DFT results

Crystal, Symmetry, Case, Theory, Remark, Result, experiment
cubic LiGaSi, F-43m, same cell size and shape as LiAlSi, r²SCAN, -, theoretical energy band gap 0.41 eV, -
rhombohedral Ni3MnO4, R-3m, -, derived from r2SCAN+U and from harmonic phonons (PBEsol), -, "volumetric heat capacity at 298 K (PBEsol, harmonic approximation) 3.73 MJ/(m³·K)", -
tetragonal Hf2CuAl, P4/mmm, -, GGA-PBEsol, without LO-TO splitting, highest phonon wavenumber at q = 0 (without LO–TO splitting) 291 cm^-1, -
cubic PtCdSn, F-43m, -, r²SCAN, -, total magnetic moment per atom 0.00 μ_B/atom, -
rhombohedral KLaO2, R-3m, -, GGA-PBEsol, -, "lowest zone-center optical phonon frequency (negative if imaginary) 88.81 cm^-1; lattice thermal conductivity at 300 K, averaged over x, y and z 4.800 W m⁻¹ K⁻¹; phonon thermal conductivity perpendicular to the c-axis at 300 K 5.994 W m⁻¹ K⁻¹; c-axis component of the lattice thermal conductivity tensor at 300 K 2.412 W m⁻¹ K⁻¹; isotopically pure lattice thermal conductivity κ_pure at 300 K, averaged over x, y and z 4.816 W m⁻¹ K⁻¹", -
tetragonal Li2HgO2, I4/mmm, -, r²SCAN, -, mass density 5.86 g cm⁻³; decomposition energy (negative if stable) -128 meV atom⁻¹; cohesion energy 3.34 eV atom⁻¹, -
orthorhombic aluminium antimonate, Cmmm, -, optB86b-vdW, -, mass density 5.65 g cm⁻³; decomposition energy (negative if stable) 5 meV atom⁻¹, -
"BP grown in a hydrogen ambient (10^−1 bar, 900 °C, anion share 0.5) with Be at a doping level of 10^18.78 cm⁻³ and given a post-growth anneal at 700 °C", -, -, r2SCAN, "in holes, at the solubility limit", log10 doping limit (cm⁻³) 18.38, -
B2 TiRu, -, -0.5% biaxial strain parallel to (001), GGA-PBEsol, -, ρλ perpendicular to the c-axis 14.10 10⁻¹⁶ Ω m²; out-of-plane (c-axis) ρλ product 14.62 10⁻¹⁶ Ω m²; strain-induced change in total energy 1.054 meV atom⁻¹; mean in-plane stress σ∥ (positive = tensile) -2.422 GPa, -
hexagonal Ti6Si2B, P-62m, -, r2SCAN+rVV10, -, ΔHf -0.71 eV atom⁻¹, -
altaite (lead monotelluride), -, -, "r2SCAN, of the electrons alone", -, index of refraction (n) 4.843; linear birefringence 0.000, refractive index = 5.64
monoclinic MgSn2F6, P21/c, -, r²SCAN, -, mass density 3.73 g cm⁻³; decomposition energy (negative if stable) 24 meV atom⁻¹; cohesion energy 4.36 eV atom⁻¹, -
tetragonal SrOs4B4, P42/n, -, GGA-PBE, -, ΔHf -0.23 eV atom⁻¹, -
hexagonal LaPdSb, P63mc, -, r2SCAN+rVV10, -, mass density 8.09 g cm⁻³; decomposition energy (negative if stable) -96 meV atom⁻¹; cohesion energy 5.09 eV atom⁻¹; N(EF) 0.13 per eV per atom, -
monoclinic CaSnP2S6, Pc, -, r2SCAN+rVV10, -, mass density 3.09 g cm⁻³; decomposition energy (negative if stable) 4 meV atom⁻¹; cohesion energy 3.97 eV atom⁻¹, -
cubic LaRuCdH6, F-43m, -, r²SCAN, -, mass density 6.30 g cm⁻³; cohesion energy 3.14 eV atom⁻¹; N(EF) 0.42 per eV per atom, -